Task: estimate the r2SCAN result for AuInLa in P-62m.
Answer: S_vib at 50 K 26.4 J/(mol K), S_vib at 100 K 64.8 J/(mol K), S_vib at 200 K 112.5 J/(mol K), S_vib at 298 K 141.6 J/(mol K), S_vib at 600 K 193.5 J/(mol K) and S_vib at 1000 K 231.6 J/(mol K)

Task: estimate the r2SCAN result for FeGaIrTi in F-43m.
Answer: S_vib at 50 K 5.6 J/(mol K), S_vib at 100 K 28.0 J/(mol K), S_vib at 200 K 75.6 J/(mol K), S_vib at 298 K 110.8 J/(mol K), S_vib at 600 K 177.2 J/(mol K) and S_vib at 1000 K 227.2 J/(mol K)

Task: estimate the r2SCAN result for Cs2F6NaTl in Fm-3m.
Answer: S_vib at 50 K 50 J/(mol K), S_vib at 100 K 135 J/(mol K), S_vib at 200 K 264 J/(mol K), S_vib at 298 K 353 J/(mol K), S_vib at 600 K 520 J/(mol K) and S_vib at 1000 K 645 J/(mol K)

Task: estimate the r2SCAN result for F5PdSr in C2/c.
Answer: S_vib at 50 K 25.9 J/(mol K), S_vib at 100 K 69.3 J/(mol K), S_vib at 200 K 145.6 J/(mol K), S_vib at 298 K 202.3 J/(mol K), S_vib at 600 K 315.0 J/(mol K) and S_vib at 1000 K 401.8 J/(mol K)

Q: What does r²SCAN+U give for NiO24P6Ti4 in R-3?
A: The S_vib at 50 K is 28 J/(mol K), the S_vib at 100 K is 119 J/(mol K), the S_vib at 200 K is 336 J/(mol K), the S_vib at 298 K is 532 J/(mol K), the S_vib at 600 K is 994 J/(mol K) and the S_vib at 1000 K is 1396 J/(mol K).

Q: What does r2SCAN give for Ba2PtH6 in Cmce?
A: The S_vib at 50 K is 34.2 J/(mol K), the S_vib at 100 K is 76.5 J/(mol K), the S_vib at 200 K is 130.5 J/(mol K), the S_vib at 298 K is 172.8 J/(mol K), the S_vib at 600 K is 276.3 J/(mol K) and the S_vib at 1000 K is 371.7 J/(mol K).

Task: estimate the r²SCAN+rVV10 result for Ce3LiNa4Se8 in R-3m.
Answer: S_vib at 50 K 86 J/(mol K), S_vib at 100 K 253 J/(mol K), S_vib at 200 K 490 J/(mol K), S_vib at 298 K 642 J/(mol K), S_vib at 600 K 915 J/(mol K) and S_vib at 1000 K 1118 J/(mol K)

Q: What does r2SCAN give for AcHS in P63/mmc?
A: The S_vib at 50 K is 9.3 J/(mol K), the S_vib at 100 K is 27.3 J/(mol K), the S_vib at 200 K is 55.8 J/(mol K), the S_vib at 298 K is 75.9 J/(mol K), the S_vib at 600 K is 117.9 J/(mol K) and the S_vib at 1000 K is 153.0 J/(mol K).

Task: estimate the r²SCAN+U result for CaMnO6Ru in P312.
Answer: S_vib at 50 K 9.9 J/(mol K), S_vib at 100 K 38.7 J/(mol K), S_vib at 200 K 106.2 J/(mol K), S_vib at 298 K 167.4 J/(mol K), S_vib at 600 K 301.5 J/(mol K) and S_vib at 1000 K 410.4 J/(mol K)

Q: What does r²SCAN+U give for CrMoO8Sr4 in C2/m?
A: The S_vib at 50 K is 20 J/(mol K), the S_vib at 100 K is 83 J/(mol K), the S_vib at 200 K is 213 J/(mol K), the S_vib at 298 K is 318 J/(mol K), the S_vib at 600 K is 535 J/(mol K) and the S_vib at 1000 K is 706 J/(mol K).

Task: estimate the r2SCAN result for Ti2Ge3Si in Pmma.
Answer: S_vib at 50 K 8.4 J/(mol K), S_vib at 100 K 40.8 J/(mol K), S_vib at 200 K 110.4 J/(mol K), S_vib at 298 K 162.0 J/(mol K), S_vib at 600 K 261.6 J/(mol K) and S_vib at 1000 K 336.6 J/(mol K)

Task: estimate the r2SCAN result for CuPt7 in Fm-3m.
Answer: S_vib at 50 K 41.6 J/(mol K), S_vib at 100 K 124.0 J/(mol K), S_vib at 200 K 243.2 J/(mol K), S_vib at 298 K 319.2 J/(mol K), S_vib at 600 K 456.0 J/(mol K) and S_vib at 1000 K 557.6 J/(mol K)

Q: What does r2SCAN give for CsC4O3N2H4I in P-1?
A: The S_vib at 50 K is 60 J/(mol K), the S_vib at 100 K is 125 J/(mol K), the S_vib at 200 K is 212 J/(mol K), the S_vib at 298 K is 276 J/(mol K), the S_vib at 600 K is 430 J/(mol K) and the S_vib at 1000 K is 576 J/(mol K).

Q: What does r²SCAN+rVV10 give for C2H8CaO6P2 in C2/c?
A: The S_vib at 50 K is 21 J/(mol K), the S_vib at 100 K is 68 J/(mol K), the S_vib at 200 K is 163 J/(mol K), the S_vib at 298 K is 241 J/(mol K), the S_vib at 600 K is 435 J/(mol K) and the S_vib at 1000 K is 618 J/(mol K).

Q: What does r2SCAN give for Cr3Rh in Pm-3n?
A: The S_vib at 50 K is 6.4 J/(mol K), the S_vib at 100 K is 32.0 J/(mol K), the S_vib at 200 K is 82.4 J/(mol K), the S_vib at 298 K is 118.0 J/(mol K), the S_vib at 600 K is 185.2 J/(mol K) and the S_vib at 1000 K is 235.6 J/(mol K).

Task: estimate the r2SCAN result for BTa in Cmcm.
Answer: S_vib at 50 K 1.6 J/(mol K), S_vib at 100 K 8.6 J/(mol K), S_vib at 200 K 23.8 J/(mol K), S_vib at 298 K 37.0 J/(mol K), S_vib at 600 K 66.4 J/(mol K) and S_vib at 1000 K 90.6 J/(mol K)

Task: estimate the r2SCAN result for Al2B2Fe in P4/mbm.
Answer: S_vib at 50 K 1.0 J/(mol K), S_vib at 100 K 10.0 J/(mol K), S_vib at 200 K 41.5 J/(mol K), S_vib at 298 K 73.0 J/(mol K), S_vib at 600 K 145.5 J/(mol K) and S_vib at 1000 K 206.0 J/(mol K)

Q: What does r2SCAN give for Dy2W3O12 in C2/c?
A: The S_vib at 50 K is 36 J/(mol K), the S_vib at 100 K is 109 J/(mol K), the S_vib at 200 K is 248 J/(mol K), the S_vib at 298 K is 360 J/(mol K), the S_vib at 600 K is 609 J/(mol K) and the S_vib at 1000 K is 811 J/(mol K).
In the lab, Dy2W3O12 (C2/c) shows a standard entropy of 389 J/(mol K) (298 K).

Task: estimate the r2SCAN result for Ho2Si2O7 in Pnma.
Answer: S_vib at 50 K 13 J/(mol K), S_vib at 100 K 48 J/(mol K), S_vib at 200 K 126 J/(mol K), S_vib at 298 K 194 J/(mol K), S_vib at 600 K 345 J/(mol K) and S_vib at 1000 K 475 J/(mol K)

Task: estimate the r2SCAN result for alpha-O6P2Zn in C2/c.
Answer: S_vib at 50 K 8.1 J/(mol K), S_vib at 100 K 33.3 J/(mol K), S_vib at 200 K 90.0 J/(mol K), S_vib at 298 K 140.4 J/(mol K), S_vib at 600 K 257.4 J/(mol K) and S_vib at 1000 K 360.9 J/(mol K)

Task: estimate the r²SCAN+rVV10 result for C3H5KN2O5 in Pnnm.
Answer: S_vib at 50 K 26 J/(mol K), S_vib at 100 K 77 J/(mol K), S_vib at 200 K 163 J/(mol K), S_vib at 298 K 234 J/(mol K), S_vib at 600 K 398 J/(mol K) and S_vib at 1000 K 554 J/(mol K)

Q: What does r2SCAN give for B24CMg2 in P-4n2?
A: The S_vib at 50 K is 3 J/(mol K), the S_vib at 100 K is 16 J/(mol K), the S_vib at 200 K is 78 J/(mol K), the S_vib at 298 K is 170 J/(mol K), the S_vib at 600 K is 470 J/(mol K) and the S_vib at 1000 K is 767 J/(mol K).

Q: What does r²SCAN+rVV10 give for Bi2In3S7 in Cmc21?
A: The S_vib at 50 K is 79 J/(mol K), the S_vib at 100 K is 187 J/(mol K), the S_vib at 200 K is 352 J/(mol K), the S_vib at 298 K is 461 J/(mol K), the S_vib at 600 K is 665 J/(mol K) and the S_vib at 1000 K is 816 J/(mol K).

Task: estimate the r2SCAN result for Cu4O9P2 in Pnma.
Answer: S_vib at 50 K 21 J/(mol K), S_vib at 100 K 75 J/(mol K), S_vib at 200 K 184 J/(mol K), S_vib at 298 K 278 J/(mol K), S_vib at 600 K 488 J/(mol K) and S_vib at 1000 K 663 J/(mol K)